Calculated properties

[BLYP] Cu₄Sr₃BaSb₄ [C2/m]: conventional cell volume (24 atoms) = 698.0 Å³, volume per atom = 29.08 Å³
[PET-OMAD-S (machine-learned potential)] AlSb [Cmcm]: conventional cell volume = 541.1 Å³, number of formula units Z = 12
[PBEsol] Rb3N [Pm-3m]: conventional cell volume = 197.0 Å³, number of atoms in the cell = 4, volume per atom = 49.24 Å³
[PET-MAD-S 1.6 (machine-learned potential)] BiPt₄Sb₃Se₄ [Cm]: conventional cell volume = 553.4 Å³, number of atoms in the cell = 24
[TM] CuSc₄SeS₂ [P2/m]: conventional cell volume (Z = 1) = 146.7 Å³, volume per atom = 18.33 Å³
[r2SCAN] Co₃U₂Si [P6₃/mmc]: conventional cell volume (12 atoms) = 168.8 Å³
[LDA] In₂B₂AsP₃ [Pm]: conventional cell volume (Z = 1) = 141.5 Å³
[PET-OMat-S (machine-learned potential)] ZnCu₂O₄ [I4₁/amd]: conventional cell volume (28 atoms) = 323.7 Å³
[SevenNet-0 (machine-learned potential)] CoFeCr₂O₆ [R3]: conventional cell volume (hexagonal axes, Z = 3) = 308.7 Å³, volume per atom = 10.29 Å³
[HSE06] CdAl4SbAs3Se [Pm]: conventional cell volume (Z = 2) = 502.4 Å³
[PET-MAD-S 1.6 (machine-learned potential)] YKF₄ [P4/mmm]: conventional cell volume = 91.25 Å³, number of atoms in the cell = 6
[r2SCAN] rutile MoO₂ [P4₂/mnm]: conventional cell volume = 68.75 Å³, number of atoms in the cell = 6, volume per atom = 11.46 Å³
[r2SCAN+rVV10] Ac₂SrTe₃ [Immm]: conventional cell volume = 442.7 Å³, number of atoms in the cell = 12
[PET-OMAD-S (machine-learned potential)] In₂PAs [P4/mmm]: conventional cell volume = 85.93 Å³, number of formula units Z = 1
[optB86b-vdW] PtGeTe [P2₁3]: conventional cell volume = 251.2 Å³, number of formula units Z = 4
[PBE] Ni₇CrC [F4̄3m]: conventional cell volume = 385.9 Å³, number of atoms in the cell = 36, volume per atom = 10.72 Å³
[PET-OMAD-S (machine-learned potential)] RhTa [P4/mmm]: conventional cell volume = 30.74 Å³, number of formula units Z = 1
[PBE] CdS [P6₃mc]: conventional cell volume = 207.1 Å³, number of formula units Z = 4
[SCAN] rocksalt HfC: conventional cell volume = 98.14 Å³, number of formula units Z = 4
[rigid-ion Morse (force field)] Ba₃SiO₅ [I4/mcm]: conventional cell volume (Z = 4) = 611.5 Å³, volume per atom = 16.98 Å³
[vdW-DF3-opt2] Sc4BiSbS2 [C2/c]: conventional cell volume (32 atoms) = 695.6 Å³, volume per atom = 21.74 Å³
[r2SCAN] PbZnSTe [R3m]: conventional cell volume (hexagonal axes) = 369.9 Å³, number of atoms in the cell = 12
[r2SCAN] SrCl₂O₈ [C2/m]: conventional cell volume (Z = 2) = 282.0 Å³
[PBEsol] Mo₂Y₂C₃ [C2/m]: conventional cell volume = 202.3 Å³, number of atoms in the cell = 14
[r2SCAN] AlNi₂Ta [Fm3̄m]: conventional cell volume = 209.1 Å³, number of formula units Z = 4
[PET-OMAD-S (machine-learned potential)] Ag₂GeSiS₄ [Pmn2₁]: conventional cell volume = 337.0 Å³, number of formula units Z = 2, volume per atom = 21.07 Å³
[r2SCAN] Tl2TeI2Cl4 [I4/m]: conventional cell volume = 608.9 Å³, number of atoms in the cell = 18
[PET-OMat-S (machine-learned potential)] MoSi2-type AlAu₂: conventional cell volume = 100.4 Å³, number of formula units Z = 2
[HSE06] Cu₂SrBaS₃ [P2₁]: conventional cell volume = 1562 Å³, number of atoms in the cell = 70, volume per atom = 22.31 Å³
[PBEsol] Na₂SiAsP [Ima2]: conventional cell volume = 454.8 Å³, number of formula units Z = 4
[HSE06] Al₂CoRh₂ [I4/mmm] (remark: doubtful: the cell isn't fully relaxed): conventional cell volume (10 atoms) = 137.6 Å³
[vdW-DF3-opt1] Cu₈Se₃O [F4̄3m]: conventional cell volume = 966.2 Å³, number of atoms in the cell = 48, volume per atom = 20.13 Å³